Calculations on interstitial O in In7GaO12 in C2/c with r2SCAN with HSE06 band edges (remark: further charges may be stable) yield a transition level above valence band (+2/+1) of 0.51 eV, a transition level below conduction band (+2/+1) of 2.15 eV, a transition level above valence band (+1/0) of 0.86 eV, a transition level below conduction band (+1/0) of 1.79 eV, a transition level above valence band (0/-2) of 2.37 eV and a transition level below conduction band (0/-2) of 0.28 eV.